Simulation summary

We ran r²SCAN on PdAsO4 (Pnc2) and found that its mean Bader basin volume (Pd) is 12.2 Å³, its mean Bader basin volume (As) is 6.2 Å³ and its mean Bader basin volume (O) is 10.5 Å³. When triclinic LiMn6O12 (P1, No. 1) is calculated with HSE06, the calculated band gap is 1.58 eV. We ran r²SCAN on a self-trapped hole in monoclinic Mg4ZnO5 (C2/m, No. 12) and found that its trapping energy is 0.56 eV, its level above valence band is 1.63 eV, its distortion energy is 1.07 eV and its hopping barrier is 0.16 eV. When Ca3Y3AsP2S3 (Cm) is calculated with r²SCAN, the volume is 23.6 Å³/atom. When hexagonal TlV3O6(SeO3)2 (P63, No. 173) is calculated with r²SCAN+rVV10, the elastic constant (C11) is 116 GPa, the elastic constant (C12) is 54.8 GPa, the elastic constant (C13) is 21.1 GPa, the elastic constant (C33) is 47.8 GPa and the elastic constant (C44) is 22.3 GPa. We ran r²SCAN+rVV10 on Cs2InAcBr6 (P21/c) and found that its nearest neighbours (Ac–Br) is 3.02 Å, its nearest neighbours (In–Br) is 3.19 Å and its nearest neighbours (Cs–Br) is 3.61 Å. We ran r²SCAN+rVV10 on triclinic C10H8CuN2O6V2 (P-1, No. 2) and found that its other spins edge below the valence band top is 0.16 eV and its other spins edge above the conduction band bottom is 0.85 eV. We ran GGA-PBEsol on tetragonal Cu2CdGeSe4 and found that its formation energy is -0.30 eV/atom. When hexagonal MoGa2 (P6222, No. 180) is calculated with r²SCAN, the lattice constant a is 5.303 Å, the lattice constant c is 13.21 Å, the density is 7.289 g/cm³, the mean distance to the nearest neighbour is 2.656 Å, the shortest distance from Ga to its first shell of neighbours is 2.645 Å and the longest distance from Ga to its first shell of neighbours is 3.129 Å. When cristobalite-type BAsO4 is calculated with r²SCAN, the thermal expansion at 300 K (a) is 7.9 ppm/K, the thermal expansion at 300 K (b) is 7.9 ppm/K and the thermal expansion at 300 K (c) is -0.2 ppm/K. We ran r²SCAN shifted to the HSE06 gap on K4BaNp3O12 (Im-3m) and found that its onset of direct absorption at 10 per μm is 4.36 eV, its direct absorption at 589 nm is 0.00 per μm and its efficiency of an ideal solar cell 0.5 μm thick by direct absorption is 0.0 %. When Si0.5625Ge0.4375/Si0.15625Ge0.84375 on Ge(110) is calculated with HSE06 + spin-orbit coupling, the electron barrier from the first layer into the second is 0.148 eV, the hole barrier from the first layer into the second is -0.238 eV, the calculated first layer's gap is 0.875 eV and the calculated second layer's gap is 0.785 eV. When tetragonal W2Ir9Pd (P4/mmm, No. 123) is calculated with r²SCAN, the colour CIELAB (L*) is 86, the colour CIELAB (a*) is -2, the colour CIELAB (b*) is 2 and the colour CIELAB (C*) is 2. We ran r²SCAN+rVV10 on tetragonal CsLi2TeI (I4mm, No. 107) and found that its field gradient Vzz (Cs) is 0.029 ×10²¹ V/m², its field gradient's asymmetry (Cs) is 0.00, its quadrupole coupling size (Cs) is 0.0024 MHz, its highest NQR line (Cs) is 0.0005 MHz, its field gradient Vzz (Li) is -0.163 ×10²¹ V/m² and its field gradient's asymmetry (Li) is 0.47. We ran r²SCAN on monoclinic SrTaO2N (Cc, No. 9) and found that its spontaneous polarisation is 25.4 μC/cm², its switching barrier upper bound is 7.8 meV/atom, its polar well depth upper bound is 7.8 meV/atom, its ideal switching field upper bound is 5.8 MV/cm and its non-polar reference's energy above the crystal is 7.8 meV/atom. We ran HSE06+D3(BJ) on iodine at the selenium position (6-fold site) in rhombohedral Sb2Se2Te (R3m, No. 160) (1 out of 14) (remark: doubtful: it includes the strain energy of another functional's geometry) and found that its substitution energy is 0.69 eV. When the (0 0 1) orthorhombic Cd2Nb2O7 surface (Ima2, No. 46) is calculated with r²SCAN (remark: may be polar), the surface energy is 1.30 J/m2. When monoclinic K2PdRh2O6 (C2/m, No. 12) is calculated with r²SCAN shifted to the HSE06 gap, the calculated onset above band gap is 0.16 eV, the onset of direct absorption at 10 per μm is 2.47 eV, the direct absorption at 589 nm is 0.00 per μm and the efficiency of an ideal solar cell 0.5 μm thick by direct absorption is 12.2 %. When V on Te's site in BaV2TeO8 (P21/c) is calculated with HSE06, the transition level above valence band (+1/0) is 1.28 eV, the transition level below conduction band (+1/0) is 2.60 eV, the transition level above valence band (0/-1) is 2.30 eV and the transition level below conduction band (0/-1) is 1.58 eV. We ran r²SCAN on orthorhombic BaCdO2 (Pnma, No. 62) and found that its energy above hull is 0.0 meV/atom, its cohesive energy is 4.25 eV/atom and its density is 6.91 g/cm³. We ran r²SCAN on PtS (P42/mmc) (at 3 GPa) and found that its lowest optical phonon at the zone centre (negative if imaginary) is 109.3 cm⁻¹, its mean lattice thermal conductivity at 300 K is 71.69 W/(m K), its lattice thermal conductivity across the c axis at 300 K is 72.24 W/(m K), its lattice thermal conductivity along the c axis at 300 K is 70.59 W/(m K) and its mean lattice thermal conductivity at 300 K with a single isotope of each element is 75.13 W/(m K). We ran r²SCAN on tetragonal HfRh2Pd (P4/mmm, No. 123) (remark: metallic, and in good metals electrons carry most of the heat) and found that its electronic thermal conductivity by Wiedemann Franz at 300 K is 55 W/(m K), its bulk over shear modulus is 2.05, its longitudinal sound speed is 5.27 km/s, its transverse sound speed is 2.86 km/s, its mean sound speed is 3.19 km/s, its Debye temperature is 384 K and its minimum lattice thermal conductivity is 1.0 W/(m K). When cubic Cs2AuBr (Fm-3m, No. 225) is calculated with r²SCAN, the lowest optical phonon at the zone centre (negative if imaginary) is 47.80 cm⁻¹. We ran r²SCAN on AuCu3-type ScIn3 (Pm-3m, No. 221) (remark: metallic, and in good metals electrons carry most of the heat) and found that its electronic thermal conductivity by Wiedemann Franz at 300 K is 48 W/(m K), its bulk over shear modulus is 2.86, its longitudinal sound speed is 3.65 km/s, its transverse sound speed is 1.78 km/s, its mean sound speed is 2.00 km/s, its Debye temperature is 210 K and its minimum lattice thermal conductivity is 0.50 W/(m K). When a missing barium atom in benitoite-type BaSnSi3O9 is calculated with r²SCAN with HSE06 band edges (remark: further charges may be stable), the zero phonon line (electron capture at charge -1) is 3.79 eV, the relaxation energy (electron capture at charge -1) is 1.41 eV, the mean phonon energy (electron capture at charge -1) is 77 meV, the lower bound on the Huang Rhys factor (electron capture at charge -1) is 18.4, the classical barrier to nonradiative capture (electron capture at charge -1) is 1.00 eV and the emission peak if radiative (electron capture at charge -1) is 2.38 eV. We ran r²SCAN on orthorhombic CaTi5O11 (Pnma, No. 62) (remark: without LO-TO splitting) and found that its highest zone-center phonon is 917 cm-1. When tetragonal La2ZrIr4Ge3 (P-4m2, No. 115) is calculated with r²SCAN, the calculated band gap with spin-orbit coupling is 0.00 eV. We ran r²SCAN on tetragonal Ti6FeCo (I4/mmm, No. 139) and found that its plasma frequency is 3.75 eV, its rms Fermi velocity is 2.87 ×10⁵ m/s, its resistivity times mean free path is 10.8 ×10⁻¹⁶ Ω m², its lowest plasma frequency is 2.91 eV, its highest plasma frequency is 4.11 eV and its resistivity times mean free path along best axis is 9.10 ×10⁻¹⁶ Ω m². When cubic Sc2CrH6 (Fm-3m, No. 225) is calculated with r²SCAN + spin-orbit coupling, the r2SCAN gap with the coupling is 0.75 eV. We ran PBEsol + spin-orbit coupling on half-Heusler ZrNiBi and found that its electron phonon coupling lambda is 0.61, its three lowest branches share of lambda is 53 %, its superconducting temperature is 2.0 K, its superconducting temperature anisotropic is 2.1 K, its superconducting temperature by McMillan's formula is 2.2 K and its superconducting temperature by Allen and Dynes formula is 2.3 K. When Al3CrO6 (Pc) is calculated with r²SCAN+U (remark: without LO-TO splitting), the highest zone-center phonon is 778 cm-1. We ran r²SCAN+rVV10 on trigonal ZrHf2SSe5 (P3m1, No. 156) and found that its lowest optical phonon at the zone centre (negative if imaginary) is 17.96 cm⁻¹.